Simulation summary

crystal; symmetry; functional; result
TiZr15; Pm-3m; GGA-PBEsol; "unit cell volume 344.4 Å³; number of atoms in the cell 16"
Hf3S2Se2Te2; C2/m; rev-vdW-DF2; "unit cell volume (18 atoms) 479.1 Å³; volume per atom 26.61 Å³"
Ge1 O14 Sc4 Si3; No. 1; rigid-ion Morse (force field); "unit cell volume 258.7 Å³; number of formula units Z 1"
Ge1 Mg1 S3 Se1 Zn1; No. 1; WC; "unit cell volume (7 atoms) 153.1 Å³; volume per atom 21.88 Å³"